DFT results

| formula | symmetry | functional | remark | result |
|---|---|---|---|---|
| smithsonite (ZnCO3) | - | PET-MAD-S 1.6 (machine-learned potential) | - | unit-cell volume (hexagonal axes, 30 atoms) 280.1 Å³ |
| Fe4ZnGa3 | R-3m | r2SCAN | - | unit-cell volume (hexagonal axes, 24 atoms) 311.5 Å³ |
| Hf2CuCo3 | P6_3/mmc | LDA | doubtful | unit-cell volume 153.9 Å³; number of formula units Z 2 |
| MgHg2Be3S6 | Cm | SevenNet-0 (machine-learned potential) | - | unit-cell volume (Z = 2) 467.1 Å³ |
| Sc7Au2Te2 | Imm2 | HSE06 | - | unit-cell volume 507.3 Å³; number of atoms in the cell 22 |
| HfZr3 | P6/mmm | r2SCAN | - | unit-cell volume (12 atoms) 273.1 Å³; volume per atom 22.76 Å³ |
| ReSSe | P3m1 | optB88-vdW | - | unit-cell volume (12 atoms) 232.9 Å³ |
| rutile GeO2 | - | AM05 | - | unit-cell volume (Z = 2) 56.87 Å³ |
| ScSeF | P4/nmm | PBEsol | - | unit-cell volume (6 atoms) 88.42 Å³ |
| Ca2MgNP | P4/mmm | LDA | - | unit-cell volume (5 atoms) 89.35 Å³ |
| MnTaNbO6 | P21212 | HSE06 | - | unit-cell volume 424.8 Å³; number of formula units Z 4 |
| Hf4Sn2SiGeO16 | P-4m2 | r2SCAN | - | unit-cell volume 289.0 Å³; number of formula units Z 1 |
| BeTe2 | P-42_1m | rVV10 | - | unit-cell volume (Z = 2) 173.5 Å³ |
| InGa3NAs3 | Cm | HISS | - | unit-cell volume (Z = 2) 326.5 Å³ |
| VCu3 | P4/mmm | HSE06 | - | unit-cell volume 48.67 Å³; number of formula units Z 1 |
| CaCo2SiP | I4mm | MACE-MPA-0 (machine-learned potential) | - | unit-cell volume (10 atoms) 147.8 Å³ |
| TiCoB | P-62m | r2SCAN | - | unit-cell volume 90.99 Å³; number of atoms in the cell 9 |
| Ti2ZrN3 | P2/m | PBEsol | - | unit-cell volume (12 atoms) 122.4 Å³; volume per atom 10.20 Å³ |
| Na2Li2Se3S | P3m1 | MACE-MPA-0+D3(BJ) (machine-learned potential) | - | unit-cell volume (8 atoms) 167.2 Å³ |
| AgAl | R-3m | PBE | - | unit-cell volume (hexagonal axes) 101.7 Å³; number of formula units Z 3 |
| Lu2YSc3O9 | P3m1 | MS2 | - | unit-cell volume 179.8 Å³; number of atoms in the cell 15; volume per atom 11.99 Å³ |
| rhombohedral perovskite LaGaO3 | - | PBEsol | - | unit-cell volume (hexagonal axes) 351.3 Å³; number of formula units Z 6; volume per atom 11.71 Å³ |
| Y2AuTe | Cmcm | r2SCAN | - | unit-cell volume 428.3 Å³; number of atoms in the cell 16; volume per atom 26.77 Å³ |
| Nb2VMoC4 | R3m | HSE06 | - | unit-cell volume (hexagonal axes, 24 atoms) 245.8 Å³ |